Calculated properties

At the r²SCAN level, VCr3As4 (P2/m) shows a magnetic moment of 0.07 μB per atom.
According to r²SCAN+rVV10, the hafnium indium bismuth selenide HfInBiSe (P4/nmm) has a magnetic moment of 0.00 μB per atom.
According to r²SCAN+rVV10, Zn$_{2}$As$_{2}$O$_{7}$ (C2/c) has a magnetic moment of 0.00 μB per atom.
At the r²SCAN+U+rVV10 level, the rubidium nickel ruthenium chloride RbNiRuCl$_{6}$ (P312) shows a magnetic moment of 0.00 μB per atom.
According to r²SCAN+U, CoFe$_{3}$(PO$_{4}$)$_{4}$ (Pm) has a magnetic moment of 0.04 μB per atom.
According to r²SCAN, ordered Sr$_{3.5}$Ca$_{0.5}$RhO$_{6}$ (R32) has a magnetic moment of 0.09 μB per atom.
According to r²SCAN, Mn$_{5}$FeCo$_{6}$ intermetallic (Cmmm) has a magnetic moment of 2.11 μB per atom.
According to r²SCAN, Pd6Si (Cmcm) has a magnetic moment of 0.00 μB per atom.